Sc3SiTe2 [C2/m] was studied in r2SCAN+rVV10, where its modulus of elasticity in shear equals 46 GPa and its E equals 114 GPa.
Sr2ScAgO4 [P4/mmm] (on the lattice of Ba2ScAgO4) was studied in HSE06+BSE, where its lowest direct exciton binding energy equals 0.805 eV.
Within DFT (r2SCAN), monoclinic potassium lead mercury fluoride (K<sub>2</sub>PbHgF<sub>8</sub>) [P2/m, no. 10] is found to have a zz component of the K electric-field-gradient tensor in its principal axis system of 1.49 ×10²¹ V/m², an electric field gradient asymmetry η at the potassium nucleus of 0.95, a size of the K NMR quadrupolar coupling C<sub>Q</sub> of 2.17 MHz, a position of the highest-frequency peak in the potassium NQR spectrum of 1.24 MHz, a zz component of the Pb electric-field-gradient tensor in its principal axis system of 27.6 ×10²¹ V/m² and an electric field gradient asymmetry η at the lead nucleus of 0.30.
Be<sub>B</sub> in stillwellite-type lanthanum borogermanate [P3<sub>1</sub>, no. 144] was studied in r2SCAN with HSE06 band edges, where its transition level ε(0/-1) measured from the VBM equals 1.61 eV and its transition level ε(0/-1) measured down from the CBM equals 4.48 eV.
Within HSE06+SOC, the CdTe/Hg<sub>0.4375</sub>Cd<sub>0.5625</sub>S<sub>0.375</sub>Te<sub>0.625</sub> heterojunction, coherently strained to (001)-oriented CdTe is found to have a CBM of Hg<sub>0.4375</sub>Cd<sub>0.5625</sub>S<sub>0.375</sub>Te<sub>0.625</sub> relative to CdTe of -0.747 eV, a VBM of CdTe relative to Hg<sub>0.4375</sub>Cd<sub>0.5625</sub>S<sub>0.375</sub>Te<sub>0.625</sub> of -0.109 eV, a computed band gap E<sub>g</sub> of CdTe of 1.266 eV and a computed band gap E<sub>g</sub> of Hg<sub>0.4375</sub>Cd<sub>0.5625</sub>S<sub>0.375</sub>Te<sub>0.625</sub> of 0.411 eV.
orthorhombic Ti-Ru-In compound Ti<sub>5</sub>Ru<sub>6</sub>In [Immm, no. 71] was studied in DFT (r2SCAN), where its mean atomic volume equals 14.7 Å³ per atom.
Within r2SCAN+rVV10, P63/mmc ZrNi3(10-10) on Fm-3m YSb(100), fit 2 is found to have a work of separation of 2.30 J/m², a shortest film–substrate distance of 2.50 Å and a work function difference (ZrNi<sub>3</sub> minus YSb) of 0.691 eV.
Within r2SCAN+U, orthorhombic lithium copper fluoride (LiCu<sub>2</sub>F<sub>5</sub>) [Cmcm, no. 63] is found to have a magnetic moment per atom of 0.00 Bohr magnetons per atom.
Fm-3m Au(100) on top of C2/m SrBi<sub>2</sub>O<sub>4</sub>(100) was studied in r2SCAN+rVV10 (remark: this method failed a lab check: work of separation), where its work of separation equals 0.67 J/m².
tetragonal tantalum tetratelluride [P4/ncc, no. 130] (at 300 K) was studied in r2SCAN+rVV10, where its phonon frequency below which 50% of the heat is carried equals 27 cm^-1 and its phonon frequency below which 90% of the heat is carried equals 57 cm^-1.
Bi<sub>Si</sub> in cubic Sn<sub>6</sub>SiO<sub>8</sub> [F-43m, no. 216] (1 in 4) was studied in DFT (r2SCAN) (remark: doubtful: the cell's symmetry or starting geometry may have kept it from a lower structure), where its cell length a equals 10.52 Å, its average distance from the impurity site to the 4 nearest atoms equals 2.201 Å and its relative variation of the volume per atom equals 4.588 %.
hexagonal zirconium manganese carbide (ZrMnC) [P-62m, no. 189] was studied in DFT (r2SCAN), where its reflectance at 450 nm equals 46 %, its reflectance at 550 nm equals 55 %, its reflectance at 633 nm equals 54 % and its reflectance at 650 nm equals 53 %.
Within r2SCAN+rVV10, orthorhombic strontium phosphide (Sr<sub>2</sub>P) [Cmce, no. 64] is found to have a ΔE<sub>f</sub> of -1.00 eV atom⁻¹.
bartelkeite (PbFeGe<sub>3</sub>O<sub>7</sub>(OH)<sub>2</sub>·H<sub>2</sub>O) was studied in r2SCAN+U, where its modulus of elasticity in shear equals 46.2 GPa, its E equals 121 GPa, its transverse contraction ratio equals 0.30, its crystal density equals 5.31 g/cm³, its bulk modulus B equals 102 GPa and its universal anisotropy index A^U equals 0.23.
Pt2Sn5 [R-3m] was studied in hybrid DFT (HSE06), where its elastic constant C<sub>33</sub> equals 132.4 GPa, its elastic constant C<sub>44</sub> equals 33.36 GPa, its polycrystalline Poisson's ratio ν (Hill average) equals 0.333, its longitudinal wave speed c<sub>L</sub> in a polycrystal equals 3.674 km/s, its polycrystalline transverse sound velocity equals 1.839 km/s and its Debye characteristic temperature from elastic data equals 214.1 K.
Within r2SCAN+rVV10, monoclinic calcium bromide chloride [P2<sub>1</sub>/m, no. 11] is found to have a zz component of the Ca electric-field-gradient tensor in its principal axis system of 1.16 ×10²¹ V/m², an electric field gradient asymmetry η at the calcium nucleus of 0.02, a size of the Ca NMR quadrupolar coupling C<sub>Q</sub> of 1.15 MHz, a position of the highest-frequency peak in the calcium NQR spectrum of 0.246 MHz, a zz component of the Br electric-field-gradient tensor in its principal axis system of -2.72 ×10²¹ V/m² and an electric field gradient asymmetry η at the bromine nucleus of 0.44.
hexagonal calcium ruthenium gallium germanide (Ca<sub>3</sub>RuGa<sub>3</sub>Ge<sub>2</sub>) [P-62m, no. 189] was studied in DFT (r2SCAN), where its volume-normalized absorption cross section of a small nanosphere in water (400–700 nm) equals 14 μm²/μm³ and its volume-normalized absorption cross section of a small nanosphere in water (700–1350 nm) equals 6.3 μm²/μm³.
Within r2SCAN+rVV10, DyPaSe4 [C2/m] is found to have a conduction-band mass along the layers of 4.2 m₀, an electron effective mass m<sub>n</sub>* (density of states) of 10 m₀, a N<sub>c</sub> at 300 K of 8.5e+20 cm^-3, a CB1–CB2 separation of 0.00 eV, a m<sub>h</sub> of 0.65 m₀ and an in-plane hole effective mass of 0.58 m₀.
Within DFT (r2SCAN), monoclinic calcium metaniobate [C2/m, no. 12] is found to have a pressure dependence ∂ν<sub>i</sub>/∂P of the highest-frequency vibration of 3.0 cm-1/GPa, a mode gamma of the highest-energy phonon of 0.34, a minimum of −∂ln ω<sub>i</sub>/∂ln V over modes with ω<sub>i</sub> ≥ 50 cm-1 of -1.24 and a bulk modulus (K) of 99 GPa.
monoclinic Au<sub>2</sub>Y<sub>2</sub>SO<sub>3</sub> [Pm, no. 6] was studied in DFT (r2SCAN), where its bulk elastic modulus equals 73 GPa.
monoclinic calcium yttrium antimonide (CaY<sub>5</sub>Sb<sub>6</sub>) [C2/m, no. 12] was studied in r2SCAN+rVV10, where its Ca 3d contribution to N(E<sub>F</sub>) in states per eV per Ca atom equals 0.11, its Y 4d contribution to N(E<sub>F</sub>) in states per eV per Y atom equals 0.13, its Sb 5s contribution to N(E<sub>F</sub>) in states per eV per Sb atom equals 0.002 and its Sb 5p contribution to N(E<sub>F</sub>) in states per eV per Sb atom equals 0.29.
Within AM05, hexagonal lanthanum aluminum germanide (La<sub>3</sub>Al<sub>4</sub>Ge<sub>2</sub>) [P-62m, no. 189] is found to have a density of electronic states g(E) within roughly 0.2 eV on either side of the Fermi level of 0.362 states/eV per atom.
Within r2SCAN+rVV10, hexagonal tin telluride(11-22) surface [P6<sub>3</sub>mc, no. 186] is found to have an E<sub>surf</sub> of 0.39 J/m².
CrV2S6 [P2/c] was studied in r2SCAN+rVV10, where its elastic modulus c<sub>46</sub> equals 20.2 GPa.
Within r2SCAN with HSE06 band edges, an Al<sub>3</sub>Mn gate electrode on a-ZrO<sub>2</sub> (remark: a learned potential made the glass; doubtful) is found to have a p-type barrier height of 4.23 eV.
V<sub>S</sub> in monoclinic YSbS<sub>3</sub> [P2<sub>1</sub>/m, no. 11] (site 2e at 0.46 0.25 0.33, in the growth that favours it most) was studied in r2SCAN+rVV10 with HSE06 band edges (remark: further charges may be stable), where its midgap formation energy equals 1.06 eV.
Within DFT (r2SCAN), Sr2MgAg4Sn3 [P-4m2] is found to have a colour parameter L* of 78, a CIELAB a* of -2, a yellowness (b*) of 10 and a CIELAB chroma C* of 10.
Within hybrid DFT (HSE06), FrFe2Br8 [C2/m] is found to have a computed E<sub>g</sub> of 0.00 eV.
Within r2SCAN+U, monoclinic strontium cobalt ruthenium oxide (Sr<sub>2</sub>CoRuO<sub>6</sub>) [C2/m, no. 12] is found to have a cobalt 3d occupation number per atom of 6.8, a cobalt 3d band centre (filled states only, valence band top at zero) of -5.36 eV, a ruthenium 4d occupation number per atom of 5.6, a ruthenium 4d band centre (filled states only, valence band top at zero) of -4.47 eV, an oxygen 2p occupation number per atom of 5.1 and an oxygen 2p band centre (filled states only, valence band top at zero) of -3.05 eV.
Within r2SCAN+rVV10, EuBr3·6H2O [P2/c] is found to have a hole effective mass at 14 degrees from the crystallographic c direction of 3.2 m₀, a hole effective mass at 14° from the a* axis of 16 m₀ and an effective hole mass parallel to b of 46 m₀.
orthorhombic calcium nickel boride (CaNi<sub>5</sub>B<sub>2</sub>) [Immm, no. 71] was studied in DFT (r2SCAN) (remark: metallic, and in good metals electrons carry most of the heat), where its Pugh's ductility index (B/G) equals 2.03, its P-wave velocity V<sub>P</sub> equals 6.39 km/s, its transverse acoustic velocity equals 3.48 km/s, its mean sound velocity v<sub>m</sub> equals 3.88 km/s, its T<sub>Debye</sub> equals 519 K and its theoretical minimum κ<sub>L</sub> equals 1.5 W/m-K.
Within r2SCAN+rVV10, monoclinic (H<sub>3</sub>O)Br·3H<sub>2</sub>O [P2<sub>1</sub>, no. 4] is found to have an average volume of oxygen atoms by Bader partitioning of 18.2 Å^3, an average volume of hydrogen atoms by Bader partitioning of 1.8 Å^3 and an average volume of bromine atoms by Bader partitioning of 39.2 Å^3.